Calculated properties

Rb2 S3 Te1 Y2 in P3m1 by r²SCAN+rVV10 shifted to the HSE06 gap => refractive index at long wavelengths 2.27, electronic permittivity 5.16, refractive index at 589 nm 2.45, birefringence at long wavelengths 0.107, birefringence at 589 nm 0.197, onset of direct absorption at 1 per μm 2.68 eV
Sc4Mo2Ge3C3 in C2/c by r²SCAN => field gradient Vzz (Mo) 2.75 ×10²¹ V/m², field gradient's asymmetry (Mo) 0.70, quadrupole coupling size (Mo) 1.46 MHz, highest NQR line (Mo) 0.407 MHz
BeZnGe2As4 in I-4 by r²SCAN => energy of formation -0.2 eV per atom
Ir6 Ni1 V1 in Fmmm by r²SCAN => quadrupole coupling size (Ni) 9.66 MHz, highest NQR line (Ni) 5.14 MHz
Ba2 Ga1 Ge3 In4 in P4̄m2 by r²SCAN => states at the Fermi level per eV per atom of its element (Ba 5d) 0.23, states at the Fermi level per eV per atom of its element (In 5s) 0.077, states at the Fermi level per eV per atom of its element (In 5p) 0.17, states at the Fermi level per eV per atom of its element (Ga 4s) 0.077, states at the Fermi level per eV per atom of its element (Ga 4p) 0.27, states at the Fermi level per eV per atom of its element (Ge 4s) 0.055
Cu3 Pt2 in I4/mmm by optB88-vdW => volume 14 Å³ per atom
Al1 Ga1 Mg4 Pd2 in P6̄m2 by r²SCAN => nearest neighbours (Pd–Al) 2.53 Å, nearest neighbours (Pd–Ga) 2.53 Å, nearest neighbours (Mg–Pd) 2.88 Å
orthorhombic lanthanum ytterbium oxide (100) surface in Pnma, 6.0 Å thick film by PBEsol => density of states within about 0.2 eV of the Fermi level 2.717 states/eV per atom